B2 MoW [No. 221] by r2SCAN -> C_abs/V of a small sphere in water (400–700 nm) 9.6 μm²/μm³, C_abs/V of a small sphere in water (700–1350 nm) 4.7 μm²/μm³
TiNi6Ge [P4/mmm] by r2SCAN -> C_abs/V of a small sphere in water (400–700 nm) 12 μm²/μm³, C_abs/V of a small sphere in water (700–1350 nm) 2.1 μm²/μm³
La2AsS [No. 166] by r²SCAN+rVV10 -> C_abs/V of a small sphere in water (400–700 nm) 9.6 μm²/μm³, C_abs/V of a small sphere in water (700–1350 nm) 23 μm²/μm³
NiMgSc [No. 107] by r2SCAN -> C_abs/V of a small sphere in water (400–700 nm) 21 μm²/μm³, C_abs/V of a small sphere in water (700–1350 nm) 7.4 μm²/μm³
InZr4GeN2 [No. 187] by r2SCAN -> C_abs/V of a small sphere in water (400–700 nm) 15 μm²/μm³, C_abs/V of a small sphere in water (700–1350 nm) 5.8 μm²/μm³
Co4Fe3Mn [No. 123] by r2SCAN -> C_abs/V of a small sphere in water (400–700 nm) 12 μm²/μm³, C_abs/V of a small sphere in water (700–1350 nm) 5.2 μm²/μm³
Ga7Cu2La3 [No. 166] by r2SCAN -> C_abs/V of a small sphere in water (400–700 nm) 11 μm²/μm³, C_abs/V of a small sphere in water (700–1350 nm) 3.3 μm²/μm³
Au4PdMg3 [No. 123] by r2SCAN -> C_abs/V of a small sphere in water (400–700 nm) 20 μm²/μm³, C_abs/V of a small sphere in water (700–1350 nm) 2.6 μm²/μm³
Sc4Ga2S [C2/m] by r2SCAN -> C_abs/V of a small sphere in water (400–700 nm) 21 μm²/μm³, C_abs/V of a small sphere in water (700–1350 nm) 6.9 μm²/μm³
PaPtK2O6 [No. 225] by r2SCAN -> C_abs/V of a small sphere in water (400–700 nm) 0.87 μm²/μm³, C_abs/V of a small sphere in water (700–1350 nm) 5.6 μm²/μm³
Ir4NiY5 [No. 123] by r2SCAN -> C_abs/V of a small sphere in water (400–700 nm) 24 μm²/μm³, C_abs/V of a small sphere in water (700–1350 nm) 5.0 μm²/μm³
AuY4S2 [No. 63] by r2SCAN -> C_abs/V of a small sphere in water (400–700 nm) 27 μm²/μm³, C_abs/V of a small sphere in water (700–1350 nm) 7.9 μm²/μm³